DFT results

crystal  space group  functional  result
Na₃PS₂Se₂  P2₁, monoclinic  DFT-PBEsol  unit-cell volume 356.9 Å³; number of atoms in the cell 16
ZnMnO3  R3c  DFT-r2SCAN  unit-cell volume (hexagonal axes) 282.6 Å³; number of atoms in the cell 30; volume per atom 9.420 Å³